Simulation summary

Task: estimate the r²SCAN result for Ni3Zn5 (Cmmm, #65).
Answer: cell volume V (Z = 2) 193.6 Å³

Task: estimate the GGA-PBE result for hafnium monosilicide (Cmmm, #65).
Answer: unit cell volume 70.70 Å³ and number of formula units Z 2

Q: What does PET-OMat-S+D3(BJ) (machine-learned potential) give for Sr2SeBr2 (R-3m, #166)?
A: The unit-cell volume (hexagonal axes) is 504.9 Å³ and the number of formula units Z is 3.

Q: What does r²SCAN give for KNa2CuO2 (I4/mmm, #139)?
A: The cell volume is 194.3 Å³ and the number of atoms in the cell is 12.

Task: estimate the r²SCAN result for Y2Re2O7 (Fd-3m, #227).
Answer: unit-cell volume 1076 Å³ and number of atoms in the cell 88

Q: What does r2SCAN+rVV10 give for CuCo2Se3 (P21/m)?
A: The conventional cell volume (12 atoms) is 238.7 Å³.

Task: estimate the r²SCAN result for Na2Cd3GeTe3Se3 (P1, #1).
Answer: unit cell volume (12 atoms) 360.4 Å³

Q: What does r²SCAN give for CuMnVO4 (Cmcm, #63)?
A: The unit-cell volume (28 atoms) is 319.2 Å³ and the volume per atom is 11.40 Å³.

Q: What does AM05 give for Pt2Si (P-62m)?
A: The unit cell volume is 128.3 Å³ and the number of formula units Z is 3.

Task: estimate the r2SCAN+rVV10 result for thortveitite-type indium disilicate.
Answer: unit cell volume 262.5 Å³ and number of atoms in the cell 22

Q: What does r²SCAN give for TaW3 (Immm)?
A: The unit cell volume is 130.6 Å³ and the number of formula units Z is 2.

Q: What does PBE+D3(BJ) give for CdSn3O4 (Amm2, #38)?
A: The unit cell volume (16 atoms) is 275.1 Å³.

Q: What does r2SCAN+rVV10 give for KMgH2F (P4/mmm, #123)?
A: The cell volume V is 62.50 Å³ and the number of atoms in the cell is 5.

Task: estimate the EAM (force field) result for Fe7Pt (Cmmm, #65).
Answer: unit-cell volume 189.2 Å³, number of atoms in the cell 16 and volume per atom 11.82 Å³

Task: estimate the r2SCAN+rVV10 result for Ba2BiNbO6 (R3, #146).
Answer: volume of the unit cell (hexagonal axes, 30 atoms) 505.9 Å³

Task: estimate the GGA-PBEsol result for NaBaCaAgBr6 (R3, #146).
Answer: unit cell volume (hexagonal axes) 947.8 Å³ and number of atoms in the cell 30